## CuPSe3 (C2/m)
r2SCAN+rVV10 results
formation energy: -0.14 eV atom⁻¹

## SrCaIn4Sb2As2 (P21/m)
HSE06+D3 results
formation energy: -0.59 eV atom⁻¹

## TiRuSi (I4mm)
TM results
formation energy: -0.71 eV atom⁻¹

## Be4Se3S (Amm2)
r2SCAN+D3(BJ) results
formation energy: -0.94 eV atom⁻¹

## Pb2STe (R3m)
r2SCAN results
formation energy: -0.51 eV atom⁻¹

## Co5Cu2 (C2/m)
r2SCAN results
remark: doubtful: it includes the strain energy of another functional's geometry
formation energy: 0.10 eV atom⁻¹

## TaxZr1−xIr3 (x = 0.25) (Pm-3m), random solid solution
r2SCAN results
formation energy: -0.80 eV atom⁻¹

## CaSc2SiSe6 (P-1)
r2SCAN+rVV10 results
formation energy: -1.60 eV atom⁻¹

## Cs2HgAlBr5 (I4mm)
r2SCAN+rVV10 results
formation energy: -1.50 eV atom⁻¹

## Sr2Ni (C2/m)
r2SCAN+rVV10 results
formation energy: 0.02 eV atom⁻¹

## Ba2Ca2SeSTe2 (P-1), 2 + 2 superlattice
r2SCAN results
formation energy: -2.15 eV atom⁻¹

## HfTi3Si2 (Fmm2)
r2SCAN results
formation energy: -0.71 eV atom⁻¹

## HfSHBr (R3m)
rev-vdW-DF2 results
formation energy: -1.37 eV atom⁻¹

## Cu3NbSeS3 (R3m)
r2SCAN results
formation energy: -0.69 eV atom⁻¹

## MgNiBr4 (R-3m)
r2SCAN+U+rVV10 results
formation energy: -1.18 eV atom⁻¹

## BaSn2 (P63/mmc)
PBEsol results
formation energy: -0.61 eV atom⁻¹

## Zn2Sn2As3P (C2)
PET-OMat-S (machine-learned potential) results
formation energy: -0.19 eV atom⁻¹

## Ni2Pd2Au (Pmmm), 1 + 1 superlattice
PBEsol results
formation energy: 0.05 eV atom⁻¹

## ScNi3Si2 (P6/mmm)
r2SCAN results
formation energy: -0.71 eV atom⁻¹

## MnPt5 (Cmmm)
vdW-DF results
remark: doubtful: it includes the strain energy of another functional's geometry
formation energy: -0.24 eV atom⁻¹

## Li3TaSe4 (I-42m)
LDA results
formation energy: -0.97 eV atom⁻¹

## CoSiGe (P4/mbm), 1/1 superlattice
mBEEF results
remark: doubtful: it includes the strain energy of another functional's geometry
formation energy: -0.15 eV atom⁻¹

## La2Rh2Ge (C2/c)
r2SCAN results
formation energy: -0.89 eV atom⁻¹

## Zn3FeO4 (P21)
r2SCAN+U results
formation energy: -1.62 eV atom⁻¹

## SbAsTe3 (C2/m)
r2SCAN+rVV10 results
formation energy: -0.07 eV atom⁻¹

## Li2NiSi3 (P63/mmc)
r2SCAN results
formation energy: -0.34 eV atom⁻¹

## Ag4Sn3 (R-3m)
PBEsol results
formation energy: 0.05 eV atom⁻¹

## CaLaIrCo (Amm2)
vdW-DF-cx results
formation energy: -0.21 eV atom⁻¹

## AcZn2PN4 (I-42m)
r2SCAN results
formation energy: -0.81 eV atom⁻¹

## MgCdGe2As4 (I-4)
r2SCAN+rVV10 results
formation energy: -0.24 eV atom⁻¹

## MnCoIrGe (F-43m)
r2SCAN results
formation energy: -0.35 eV atom⁻¹

## SnFe3Ge2 (P6/mmm)
r2SCAN+rVV10 results
formation energy: 0.03 eV atom⁻¹